Calculations on rhombohedral InZnFe6N2 [R-3m] with DFT-r2SCAN yield a permittivity at 633 nm (ε1) of 5.0 and a permittivity at 633 nm (ε2) of 14.